Simulation summary

Within r²SCAN+rVV10, Im-3m Mo(110) on I41/amd ScVO4(110) is found to have a minimum atom–atom distance between film and substrate of 2.01 Å and an interfacial dipole of -0.616 eV.
a P41212 Ti5Si4(001)/Fm-3m GeTe(100) junction was studied in r²SCAN+rVV10, where its minimum atom–atom distance between film and substrate equals 2.45 Å and its interfacial dipole equals -0.752 eV.
Within r²SCAN+rVV10, an I41md NbP(103)/P21/c La2Si2O7(100) junction is found to have a minimum atom–atom distance between film and substrate of 2.07 Å and an interfacial dipole of 1.19 eV.
Within r²SCAN+rVV10, a Fd-3m TiW(100) [bcc (100)]/I4/mmm Ba2HfS4(001) junction is found to have a minimum atom–atom distance between film and substrate of 2.48 Å and an interfacial dipole of 1.51 eV.